Calculations on HfZr3Ni2 (P4mm) with DFT (r2SCAN) yield an interstitial electron count per f.u. of 0.39.